Calculated properties

rhombohedral Th$_{2}$Mn$_{2}$Co$_{15}$ [R$\bar{3}$m, No. 166] by DFT-r2SCAN -> cell volume (hexagonal axes, 57 atoms) 751.3 Å³
rhombohedral ZnHfO$_{3}$ [R3c, No. 161] by SevenNet-l3i5 (machine-learned potential) -> volume of the conventional unit cell (hexagonal axes, Z = 6) 356.6 Å³, volume per atom 11.89 Å³
monoclinic Ge$_{2}$STe [Cm, No. 8] by DFT-PBEsol -> cell volume 181.2 Å³, number of formula units Z 2, volume per atom 22.65 Å³
triclinic SbB$_{2}$O$_{3}$F$_{3}$ [P1, No. 1] by r2SCAN+rVV10 -> unit cell volume 106.4 Å³, number of formula units Z 1
tetragonal Na$_{2}$TlNbO$_{4}$ [I$\bar{4}$2m, No. 121] by SevenNet-l3i5 (machine-learned potential) -> cell volume V 283.7 Å³, number of formula units Z 2, volume per atom 17.73 Å³
monoclinic Cu$_{3}$Al$_{2}$GaSe$_{6}$ [C2, No. 5] by HSE06+D3 -> cell volume 516.0 Å³, number of atoms in the cell 24
tetragonal TiCuGe [I4/mmm, No. 139] by DFT-r2SCAN -> volume of the unit cell (12 atoms) 173.4 Å³, volume per atom 14.45 Å³
2H-AuAlO$_{2}$ [P6$_{3}$/mmc, No. 194] by DFT-r2SCAN -> unit cell volume 89.04 Å³, number of atoms in the cell 8, volume per atom 11.13 Å³
trigonal Hf$_{3}$NbMn$_{8}$ [P3m1, No. 156] by DFT-r2SCAN -> unit cell volume (12 atoms) 187.3 Å³
tetragonal LiPd [I4$_{1}$/amd, No. 141] by DFT-r2SCAN -> volume of the conventional unit cell (Z = 4) 110.1 Å³
trigonal CdZnSe$_{2}$ [P3m1, No. 156] by DFT-PBEsol -> cell volume V (12 atoms) 302.1 Å³
tetragonal MoRh$_{4}$ [I4/mmm, No. 139] by DFT-PBEsol -> volume of the unit cell (10 atoms) 138.4 Å³
rhombohedral Mg$_{3}$CdPt$_{6}$Si$_{2}$ [R3m, No. 160] by DFT-PBEsol -> unit cell volume (hexagonal axes) 577.3 Å³, number of formula units Z 3, volume per atom 16.04 Å³
monoclinic Sr$_{3}$CaSb$_{8}$ [Cm, No. 8] by DFT-PBEsol -> cell volume (24 atoms) 711.2 Å³, volume per atom 29.63 Å³
TbInSe2 [R-3m] by DFT-r2SCAN -> unit cell volume (hexagonal axes, Z = 3) 344.6 Å³
triclinic Lu$_{2}$Sc$_{2}$Hf$_{3}$O$_{12}$ [P1, No. 1] by DFT-PBE -> unit cell volume 232.9 Å³, number of atoms in the cell 19
monoclinic Hf$_{4}$Zr$_{8}$C$_{8}$S$_{5}$ [Pm, No. 6] by DFT-r2SCAN -> conventional cell volume (50 atoms) 753.5 Å³
Ga4AlSb5 [I-4] by PET-OMAD-S (machine-learned potential) -> unit-cell volume 572.7 Å³, number of atoms in the cell 20
rhombohedral Mg$_{2}$Ni$_{3}$AlO$_{8}$ [R3m, No. 160] by DFT-r2SCAN -> unit cell volume (hexagonal axes, 42 atoms) 405.7 Å³
orthorhombic phosphorus trichloride (PCl$_{3}$) [Pnma, No. 62] by r2SCAN+D4 -> unit cell volume (Z = 4) 455.2 Å³
tetragonal Rh$_{2}$WO$_{6}$ [P4$_{2}$/mnm, No. 136] by DFT-r2SCAN -> unit cell volume (18 atoms) 194.2 Å³
orthorhombic (NH$_{4}$)$_{2}$Cd$_{3}$(SO$_{4}$)$_{3}$(OH)$_{2}$·2H$_{2}$O [Cmc2$_{1}$, No. 36] by r2SCAN+rVV10 -> unit cell volume 1455 Å³, number of formula units Z 4
tetragonal Fe$_{3}$GaIn$_{2}$ [P4/mmm, No. 123] by DFT-PBEsol -> volume of the unit cell (6 atoms) 86.48 Å³
rhombohedral ditungsten trinitride (W$_{2}$N$_{3}$) [R$\bar{3}$m, No. 166] by DFT-r2SCAN -> unit cell volume (hexagonal axes) 168.3 Å³, number of formula units Z 3
YFeNi4N8 [F-43m] by DFT-PBE -> unit cell volume (56 atoms) 568.1 Å³, volume per atom 10.14 Å³
monoclinic Sr$_{3}$Sn$_{2}$Se$_{5}$ [C2, No. 5] by r2SCAN+rVV10 -> volume of the conventional unit cell (Z = 2) 590.8 Å³
YAgGe [P63mc] by DFT (LDA) -> unit cell volume (6 atoms) 118.1 Å³
LaTiO3 [P-3m1] by SevenNet-0 (machine-learned potential) -> conventional cell volume (Z = 2) 131.6 Å³
cubic TiMoCo$_{6}$ [Fm$\bar{3}$m, No. 225] by DFT-PBEsol -> unit cell volume 351.4 Å³, number of formula units Z 4
orthorhombic Ga$_{6}$AlN$_{3}$As$_{4}$ [Imm2, No. 44] by vdW-DF2 -> cell volume V (Z = 2) 541.6 Å³
cubic AlGa$_{3}$N$_{4}$ [P$\bar{4}$3m, No. 215] by GFN1-xTB (tight binding) -> cell volume 102.0 Å³, number of atoms in the cell 8
orthorhombic sodium tetrafluoroborate (NaBF$_{4}$) [Pnma, No. 62] by DFT-r2SCAN -> volume of the unit cell (24 atoms) 268.1 Å³